First-principles data

cristobalite-type GeO2 (No. 92), interstitial Li (Li_{i}), under the most favorable growth conditions for the defect; r2SCAN with HSE06 band edges (remark: further charges may be stable); formation energy with the Fermi level at midgap: -0.75 eV
RbBa2TaO5 (Immm); r2SCAN with spin–orbit coupling; magnitude of the valence-band spin splitting: 0.00 meV; spin-splitting parameter α of the valence band: 0.00 eV Å; spin-orbit-induced spin splitting in the conduction band: 0.00 meV; conduction-band spin-splitting coefficient α: 0.00 eV Å
PtFeBa2O6 (No. 166); r2SCAN+U; number of 2p electrons per oxygen atom in filled states: 5.1; band center ε_2p − EF of occupied O states: -2.75 eV
MgNiZrO4 (Pnma); r2SCAN+U; net spin moment: 0.0 Bohr magnetons per atom
ScRbGeSe3 (No. 11); r2SCAN+rVV10; shear modulus μ: 18.8 GPa; Young's modulus: 46.6 GPa; Poisson's ratio ν: 0.24; mass per unit volume: 4.32 g/cm³; K: 29.2 GPa; universal anisotropy index A^U: 0.94
Ta3AsP2 (No. 187), S substituting for P (S_{P}), 1/8 substitution; AM05 (remark: doubtful: it includes the strain energy of another functional's geometry); substitution energy: -0.1 eV
Pd3Ag (Imm2); r2SCAN; saturation magnetization: 0.13 T; spin polarization ratio at the Fermi level: -43 %
PdHo2BaO5 (No. 127); MS-B86bl; net spin moment: 0.9 Bohr magnetons per atom
AuIr2Zr2 (No. 127); r2SCAN; unscreened free-carrier plasma energy ħω_p: 4.29 eV; lowest principal unscreened plasma frequency: 3.79 eV; lowest bulk plasmon energy: 12.89 eV; αs (opaque sample): 42 %; visible light transmittance of a 10 nm film: 22 %; spectral width of the hyperbolic regime: 0.00 eV
Ruddlesden–Popper Sr3Ti2O7 (I4/mmm), Rh on Ti's site; the study of a defect (r2SCAN, against HSE06's band edges); E_form (mid-gap Fermi level, growth conditions favoring the defect): -0.19 eV
PtNiO2 (No. 166); r2SCAN+U; shortest Pt–O bond length: 1.95 angstrom; shortest Ni–O bond length: 1.97 angstrom
PdBa2S (No. 74); r2SCAN; volume: 34 Å^3/atom
Pd4Zr3Ge2Si2 (No. 71); r2SCAN; σ_abs/V for a small spherical nanoparticle in water at λ = 400–700 nm: 12 μm²/μm³; σ_abs/V for a small spherical nanoparticle in water at λ = 700–1350 nm: 4.6 μm²/μm³
infinite-layer NiLaO2; optB86b-vdW; local spin moment on Ni: 0.62 μ_B
IrInCa2O6 (No. 14); PBEsol+U; frequency ω of the strongest infrared-active mode: 608 cm-1; highest infrared intensity among the vibrational modes: 1214 km/mol; infrared intensity sum: 9445 km/mol; highest polar LO phonon frequency: 682 cm-1
ordered K0.75Rb0.25I (No. 65); r2SCAN; lowest Γ-point phonon frequency excluding acoustic modes (imaginary reported as negative): 28.89 cm-1; one-third of the trace of the high-frequency dielectric tensor: 2.705; mean long-wavelength refractive index: 1.645
AlSiS3 (No. 148); r2SCAN+rVV10; shear modulus μ: 27 GPa; Young's modulus: 68 GPa
L12 Al3U, Sn substituting for Al (Sn_{Al}), 1/24 substitution; PBEsol (remark: not the ground state); cell length a: 4.232 angstrom; ⟨d⟩ from the doped site to its 12 NNs: 3.043 angstrom; change in cell volume per atom: 1.091 %
RhMnS4 (No. 14); r2SCAN; volume: 14 Å^3/atom
Mn4ThCaGe4 (No. 65), (311)-oriented surface; r2SCAN; specific surface energy: 1.0 J/m²
InZn2AgS4 (No. 121), n-type carriers; HSE06 with spin–orbit coupling; thermopower at 900 K for a doping level of 1e+18 cm⁻³: -427 uV/K; thermopower at 900 K for a doping level of 1e+19 cm⁻³: -236 uV/K; thermopower at 900 K for a doping level of 1e+20 cm⁻³: -86 uV/K
Al4P2AsSb (No. 25); PBEsol; lowest Γ-point phonon frequency excluding acoustic modes (imaginary reported as negative): 67.16 cm-1
BiZnSr2P (No. 11), C substituting for P (C_{P}), under the most favorable growth conditions for the defect; r2SCAN+rVV10 with HSE06 band edges; E_form at the VBM (q = 0): 2.81 eV; E_form at the VBM (q = -1): 2.97 eV
V4AlSe8 (F-43m), (001) surface, 15.1 Å film; r2SCAN (remark: doubtful: the reference from which the result counts may be unsound); specific surface energy: 0.1 J/m²
ordered Ba0.5Sr0.5O (No. 166), N substituting for O (N_{O}); r2SCAN with HSE06 band edges; emission FWHM at 300 K for hole capture in charge state -1: 0.52 eV
Heusler Ru2MnSi (Fm-3m); r2SCAN; Ru RMS displacement per axis at 0 K: 0.031 angstrom; Mn RMS displacement per axis at 0 K: 0.036 angstrom; Si RMS displacement per axis at 0 K: 0.046 angstrom
C10H13ClN2O4 (No. 4); r2SCAN+rVV10; shortest H–N bond length: 1.03 angstrom; shortest C–H bond length: 1.08 angstrom; shortest C–O bond length: 1.21 angstrom; shortest O–N bond length: 1.23 angstrom; shortest C–C distance: 1.38 angstrom; shortest H–Cl bond length: 2.18 angstrom
Ga3RhO6 (P21/c); r2SCAN; shear modulus μ: 77 GPa; Young's modulus: 202 GPa
Cu3Au-type Ni3Pt, FM; HSE06; net spin moment: 0.7 Bohr magnetons per atom [measured: Ni3Pt (Cu3Au type (L1_2), ordered, Pm-3m): saturation moment per atom 0.38 μB (annealed, ordered; extrapolated to 0 K)]
NaGe (No. 15); r2SCAN; b-axis hole effective mass: 0.30 m0; hole effective mass mh* at 4° to the [101] axis: 1.6 m0; mh* along [10−1]: 12 m0
Au2Pd3Mn2 (No. 12); r2SCAN; Fermi-level DOS projected onto Mn 3d orbitals (per eV per Mn atom): 0.23; Fermi-level DOS projected onto Pd 4d orbitals (per eV per Pd atom): 0.27; Fermi-level DOS projected onto Au 5d orbitals (per eV per Au atom): 0.078
CsHHfF6 (No. 1), in the unit cell of TlHHfF6; HSE06 (remark: without LO-TO splitting); ω_max(Γ): 1730 cm-1